When Ca3AuN (Pm-3m) is calculated with PBEsol+D3(BJ), the volume of the unit cell (Z = 1) is 104.2 Å³. When Hf2Te3 (No. 12) is calculated with r2SCAN+rVV10, the unit cell volume (Z = 4) is 549.2 Å³ and the volume per atom is 27.46 Å³. We ran PBE+U on Cr2SbO6 (P42/mnm) and found that its cell volume V is 193.0 Å³ and its number of atoms in the cell is 18. We ran PBE on MgCo6Ge6 (P6/mmm) and found that its cell volume (13 atoms) is 171.5 Å³ and its volume per atom is 13.19 Å³. We ran SevenNet-0 (machine-learned potential) on CsCNS (No. 62) and found that its volume of the unit cell is 450.6 Å³, its number of atoms in the cell is 16 and its volume per atom is 28.16 Å³. We ran PBEsol on Se (P3121) and found that its conventional cell volume is 72.03 Å³, its number of atoms in the cell is 3 and its volume per atom is 24.01 Å³. We ran PBEsol on TaO2F (No. 131) and found that its cell volume V (8 atoms) is 120.2 Å³ and its volume per atom is 15.03 Å³. When B5Sb3As2 (No. 44) is calculated with r2SCAN, the unit-cell volume is 326.4 Å³ and the number of atoms in the cell is 20. We ran r2SCAN on FeNi (No. 59) and found that its cell volume (4 atoms) is 45.00 Å³. We ran r2SCAN on Ca2LaIn (No. 123) and found that its unit cell volume is 133.0 Å³ and its number of atoms in the cell is 4. When K16Hg5Te8 (No. 123) is calculated with r2SCAN+rVV10, the volume of the conventional unit cell is 1094 Å³ and the number of formula units Z is 1. When GaSe (R3m) is calculated with HSE06, the unit cell volume (hexagonal axes) is 333.6 Å³, the number of atoms in the cell is 12 and the volume per atom is 27.80 Å³. When MgZn2O3 (No. 164) is calculated with rigid-ion Morse (force field), the volume of the unit cell is 55.24 Å³, the number of atoms in the cell is 6 and the volume per atom is 9.207 Å³. When Cd2SeS (No. 31) is calculated with revPBE, the unit cell volume is 226.3 Å³ and the number of formula units Z is 2. We ran PBE on AuCuHgI4 (No. 16) and found that its unit cell volume is 259.7 Å³ and its number of atoms in the cell is 7. We ran PBE on NaLiTaNbO6 (No. 146) and found that its unit-cell volume (hexagonal axes) is 352.4 Å³ and its number of atoms in the cell is 30.